Calculations on the (100) surface of Ti3V3Ge5 (C2/m) with PET-MAD, on structures that it relaxed and DFT didn't (remark: on (100), O next to Ti, H to Ti and V) yield an E_ads(dissociated H2O, adjacent fragments, MLIP//MLIP) of -1.65 eV.